Simulation summary

Q: What does hybrid DFT (HSE06) give for monoclinic Tl2PdAs4Se6S2 in C2/m, monoclinic?
A: The calculated band gap Eg is 1.62 eV.

Task: estimate the DFT (r2SCAN) result for monoclinic Y3InN4 in P2/m, monoclinic.
Answer: calculated band gap Eg 1.15 eV

Q: What does hybrid DFT (HSE06) give for monoclinic CuAmS2 in P2_1/c, monoclinic?
A: The calculated band gap Eg is 0.70 eV.

Task: estimate the hybrid DFT (HSE06) result for monoclinic KMnPO3F3 in P2_1/c, monoclinic.
Answer: calculated band gap Eg 3.33 eV